* Ag2GeTe2S (space group Cmc21): r2SCAN+rVV10 and r2SCAN C11 59.9 GPa, C12 44.1 GPa, C13 38.0 GPa, C22 71.5 GPa, C23 34.4 GPa, C33 76.5 GPa
* Ca3Cu4Zn4 (space group Immm): DFT (r2SCAN) colour parameter L* 90, redness (a*) -1, colour coordinate b* 5, CIELAB chroma C* 5
* Pd4Cu3Sb (space group Pmma): DFT (r2SCAN) colour parameter L* 80, redness (a*) 2, colour coordinate b* 4, CIELAB chroma C* 5
* Ca3Ag2Ga9 (space group Pmmn), neutral V_Ga, under gallium-rich conditions: DFT (r2SCAN) defect formation enthalpy ΔH_f 0.57 eV